{"compound": "Zr4Ru5In", "space_group": "P4/mmm", "method": "r2SCAN", "energy above the convex hull [meV per atom]": 23, "crystal binding energy relative to isolated atoms [eV per atom]": 6.29, "electronic density of states at the Fermi level N(EF) [per eV per atom]": 0.22, "γ_band [mJ/(mol K²)]": 5.3, "ρ [g/cm3]": 9.53}
{"compound": "BaSrCuGe2Si", "space_group": "Fmmm", "method": "r2SCAN", "energy above the convex hull [meV per atom]": 6, "crystal binding energy relative to isolated atoms [eV per atom]": 3.94, "electronic density of states at the Fermi level N(EF) [per eV per atom]": 0.16, "γ_band [mJ/(mol K²)]": 2.28, "ρ [g/cm3]": 5.14}
{"compound": "CaLaMg10", "space_group": "Pmmm", "method": "r2SCAN", "energy above the convex hull [meV per atom]": 50, "crystal binding energy relative to isolated atoms [eV per atom]": 1.98, "electronic density of states at the Fermi level N(EF) [per eV per atom]": 0.53, "γ_band [mJ/(mol K²)]": 15.1, "ρ [g/cm3]": 2.21}
{"compound": "LaMgPt2Al", "space_group": "I-4m2", "method": "r2SCAN", "energy above the convex hull [meV per atom]": 15, "crystal binding energy relative to isolated atoms [eV per atom]": 5.19, "electronic density of states at the Fermi level N(EF) [per eV per atom]": 0.53, "γ_band [mJ/(mol K²)]": 6.20, "ρ [g/cm3]": 9.48, "ΔEf with SOC [eV per atom]": -1.052}
{"compound": "Ta3Nb4W4", "space_group": "C2/m", "method": "r2SCAN", "energy above the convex hull [meV per atom]": 36, "crystal binding energy relative to isolated atoms [eV per atom]": 7.44, "electronic density of states at the Fermi level N(EF) [per eV per atom]": 0.90, "γ_band [mJ/(mol K²)]": 23.4, "ρ [g/cm3]": 14.57, "ΔEf with SOC [eV per atom]": -0.032}
{"compound": "RuSb2Te", "space_group": "Immm", "method": "r²SCAN+rVV10", "energy above the convex hull [meV per atom]": 55, "crystal binding energy relative to isolated atoms [eV per atom]": 3.95, "electronic density of states at the Fermi level N(EF) [per eV per atom]": 0.06, "γ_band [mJ/(mol K²)]": 0.56, "ρ [g/cm3]": 7.78, "ΔEf with SOC [eV per atom]": -0.247}
{"compound": "CaPd3Sn2", "space_group": "P6/mmm", "method": "r2SCAN", "energy above the convex hull [meV per atom]": 56, "crystal binding energy relative to isolated atoms [eV per atom]": 4.13, "electronic density of states at the Fermi level N(EF) [per eV per atom]": 0.47, "γ_band [mJ/(mol K²)]": 6.66, "ρ [g/cm3]": 7.97, "ΔEf with SOC [eV per atom]": -0.642}
{"compound": "WRuAl", "space_group": "Cmcm", "method": "r2SCAN", "energy above the convex hull [meV per atom]": 77, "crystal binding energy relative to isolated atoms [eV per atom]": 6.38, "electronic density of states at the Fermi level N(EF) [per eV per atom]": 0.38, "γ_band [mJ/(mol K²)]": 2.67, "ρ [g/cm3]": 12.07, "ΔEf with SOC [eV per atom]": -0.423}
{"compound": "PuPdSn", "space_group": "P63/mmc", "method": "r2SCAN", "energy above the convex hull [meV per atom]": 40, "crystal binding energy relative to isolated atoms [eV per atom]": 4.24, "electronic density of states at the Fermi level N(EF) [per eV per atom]": 0.59, "γ_band [mJ/(mol K²)]": 4.20, "ρ [g/cm3]": 12.13, "ΔEf with SOC [eV per atom]": -0.692}
{"compound": "Sc5Sn2Sb2", "space_group": "Cmce", "method": "r2SCAN", "energy above the convex hull [meV per atom]": 0.0, "crystal binding energy relative to isolated atoms [eV per atom]": 4.45, "electronic density of states at the Fermi level N(EF) [per eV per atom]": 0.57, "γ_band [mJ/(mol K²)]": 12.15, "ρ [g/cm3]": 5.44, "ΔEf with SOC [eV per atom]": -0.918}
{"compound": "BaLaMnSe4", "space_group": "Cmcm", "method": "r²SCAN+rVV10", "energy above the convex hull [meV per atom]": 112, "crystal binding energy relative to isolated atoms [eV per atom]": 4.69, "electronic density of states at the Fermi level N(EF) [per eV per atom]": 0.15, "γ_band [mJ/(mol K²)]": 2.52, "ρ [g/cm3]": 5.74}
{"compound": "B2 YCd", "method": "r2SCAN", "energy above the convex hull [meV per atom]": 0.0, "crystal binding energy relative to isolated atoms [eV per atom]": 2.99, "electronic density of states at the Fermi level N(EF) [per eV per atom]": 0.82, "γ_band [mJ/(mol K²)]": 3.88, "ρ [g/cm3]": 6.40}
{"compound": "perovskite-type TmRh3B", "method": "r2SCAN", "energy above the convex hull [meV per atom]": 0.0, "electronic density of states at the Fermi level N(EF) [per eV per atom]": 0.62, "γ_band [mJ/(mol K²)]": 7.30, "ρ [g/cm3]": 11.39, "net magnetisation without the 4f contribution [μB per formula unit]": 0.46}
{"compound": "BaScGe", "space_group": "P4/nmm", "method": "r²SCAN+rVV10", "energy above the convex hull [meV per atom]": 42, "crystal binding energy relative to isolated atoms [eV per atom]": 4.22, "electronic density of states at the Fermi level N(EF) [per eV per atom]": 0.40, "γ_band [mJ/(mol K²)]": 2.79, "ρ [g/cm3]": 4.83}
{"compound": "Sc3RhPt2", "space_group": "Cmmm", "method": "r2SCAN", "energy above the convex hull [meV per atom]": 18, "crystal binding energy relative to isolated atoms [eV per atom]": 6.03, "electronic density of states at the Fermi level N(EF) [per eV per atom]": 0.58, "γ_band [mJ/(mol K²)]": 8.16, "ρ [g/cm3]": 10.02, "ΔEf with SOC [eV per atom]": -1.203}
{"compound": "TaMo2Te6", "space_group": "C2/m", "method": "r²SCAN+rVV10", "energy above the convex hull [meV per atom]": 60, "crystal binding energy relative to isolated atoms [eV per atom]": 4.22, "electronic density of states at the Fermi level N(EF) [per eV per atom]": 0.21, "γ_band [mJ/(mol K²)]": 4.50, "ρ [g/cm3]": 7.94, "ΔEf with SOC [eV per atom]": -0.282}
{"compound": "Y4MgCu", "space_group": "F-43m", "method": "r2SCAN", "energy above the convex hull [meV per atom]": 7, "crystal binding energy relative to isolated atoms [eV per atom]": 3.79, "electronic density of states at the Fermi level N(EF) [per eV per atom]": 1.03, "γ_band [mJ/(mol K²)]": 14.58, "ρ [g/cm3]": 4.43}
{"compound": "Pd7O8", "space_group": "Pm-3", "method": "r2SCAN", "energy above the convex hull [meV per atom]": 73, "crystal binding energy relative to isolated atoms [eV per atom]": 3.92, "electronic density of states at the Fermi level N(EF) [per eV per atom]": 0.30, "γ_band [mJ/(mol K²)]": 10.8, "ρ [g/cm3]": 7.94}
{"compound": "Y2SiSe", "space_group": "R-3m", "method": "r2SCAN", "energy above the convex hull [meV per atom]": 28, "crystal binding energy relative to isolated atoms [eV per atom]": 5.37, "electronic density of states at the Fermi level N(EF) [per eV per atom]": 0.15, "γ_band [mJ/(mol K²)]": 1.36, "ρ [g/cm3]": 4.75}
{"compound": "Ca2CuP", "space_group": "Amm2", "method": "r2SCAN", "energy above the convex hull [meV per atom]": 114, "crystal binding energy relative to isolated atoms [eV per atom]": 3.63, "electronic density of states at the Fermi level N(EF) [per eV per atom]": 0.33, "γ_band [mJ/(mol K²)]": 3.12, "ρ [g/cm3]": 3.25}
{"compound": "CsW2O6", "space_group": "I41/amd", "method": "r²SCAN+U", "energy above the convex hull [meV per atom]": 9, "electronic density of states at the Fermi level N(EF) [per eV per atom]": 0.06, "γ_band [mJ/(mol K²)]": 1.26, "ρ [g/cm3]": 7.17}
{"compound": "La2Rh3IrAs4", "space_group": "P-4m2", "method": "r2SCAN", "energy above the convex hull [meV per atom]": 18, "crystal binding energy relative to isolated atoms [eV per atom]": 5.29, "electronic density of states at the Fermi level N(EF) [per eV per atom]": 0.54, "γ_band [mJ/(mol K²)]": 12.8, "ρ [g/cm3]": 9.63, "ΔEf with SOC [eV per atom]": -1.012}
{"compound": "CaSc5Ag6", "space_group": "Immm", "method": "r2SCAN", "energy above the convex hull [meV per atom]": 24, "crystal binding energy relative to isolated atoms [eV per atom]": 3.54, "electronic density of states at the Fermi level N(EF) [per eV per atom]": 0.73, "γ_band [mJ/(mol K²)]": 20.6, "ρ [g/cm3]": 6.13}
{"compound": "MnPd2Au6", "space_group": "C2/m", "method": "r2SCAN", "energy above the convex hull [meV per atom]": 7, "crystal binding energy relative to isolated atoms [eV per atom]": 3.75, "electronic density of states at the Fermi level N(EF) [per eV per atom]": 0.27, "γ_band [mJ/(mol K²)]": 5.76, "ρ [g/cm3]": 16.06, "ΔEf with SOC [eV per atom]": -0.205}
{"compound": "Eu5Si3", "space_group": "I4/mcm", "method": "r2SCAN", "energy above the convex hull [meV per atom]": 0.0, "crystal binding energy relative to isolated atoms [eV per atom]": 3.70, "electronic density of states at the Fermi level N(EF) [per eV per atom]": 0.91, "γ_band [mJ/(mol K²)]": 17.04, "ρ [g/cm3]": 6.21}
{"compound": "Sr2Cu4AuGe3", "space_group": "P-4m2", "method": "r2SCAN", "energy above the convex hull [meV per atom]": 74, "crystal binding energy relative to isolated atoms [eV per atom]": 3.78, "electronic density of states at the Fermi level N(EF) [per eV per atom]": 0.37, "γ_band [mJ/(mol K²)]": 8.8, "ρ [g/cm3]": 7.48, "ΔEf with SOC [eV per atom]": -0.360}
{"compound": "Pd4Cu5As", "space_group": "C2/m", "method": "r2SCAN", "energy above the convex hull [meV per atom]": 51, "crystal binding energy relative to isolated atoms [eV per atom]": 4.02, "electronic density of states at the Fermi level N(EF) [per eV per atom]": 0.33, "γ_band [mJ/(mol K²)]": 7.9, "ρ [g/cm3]": 10.2}
{"compound": "Sr3Rh4Sb4", "space_group": "Immm", "method": "r2SCAN", "energy above the convex hull [meV per atom]": 25, "crystal binding energy relative to isolated atoms [eV per atom]": 4.20, "electronic density of states at the Fermi level N(EF) [per eV per atom]": 0.57, "γ_band [mJ/(mol K²)]": 14.9, "ρ [g/cm3]": 7.20, "ΔEf with SOC [eV per atom]": -0.806}
{"compound": "BaZnSn2", "space_group": "Cmcm", "method": "r2SCAN", "energy above the convex hull [meV per atom]": 15, "crystal binding energy relative to isolated atoms [eV per atom]": 3.05, "electronic density of states at the Fermi level N(EF) [per eV per atom]": 0.25, "γ_band [mJ/(mol K²)]": 2.36, "ρ [g/cm3]": 6.27, "ΔEf with SOC [eV per atom]": -0.539}
{"compound": "Ba4RhAg2", "space_group": "C2/m", "method": "r2SCAN", "energy above the convex hull [meV per atom]": 33, "crystal binding energy relative to isolated atoms [eV per atom]": 2.98, "electronic density of states at the Fermi level N(EF) [per eV per atom]": 0.57, "γ_band [mJ/(mol K²)]": 9.38, "ρ [g/cm3]": 5.31}
{"compound": "SrYCuSi3", "space_group": "Fmmm", "method": "r2SCAN", "energy above the convex hull [meV per atom]": 51, "crystal binding energy relative to isolated atoms [eV per atom]": 4.59, "electronic density of states at the Fermi level N(EF) [per eV per atom]": 0.39, "γ_band [mJ/(mol K²)]": 5.52, "ρ [g/cm3]": 4.39}
{"compound": "Ti3CAsN", "space_group": "P-3m1", "method": "r2SCAN", "energy above the convex hull [meV per atom]": 67, "crystal binding energy relative to isolated atoms [eV per atom]": 6.18, "electronic density of states at the Fermi level N(EF) [per eV per atom]": 0.24, "γ_band [mJ/(mol K²)]": 3.36, "ρ [g/cm3]": 5.68}